Crystal, Space group, System, Functional, Cleavage energy Ecl [J/m²]
GeI2 (germanium(II) iodide), P63mc, "two-dimensional crystal, 4 ML", r²SCAN+rVV10, 0.2
Fe3GeTe2 (iron germanium telluride), P63/mmc, "two-dimensional crystal, 1L", rVV10, 0.5
CaS2C2O6F6, R-3, "sheet, 1 layer", HSE06+D3, 0.1
AsS2, C2, "sheet, 3 layers", HSE06+D3, 0.2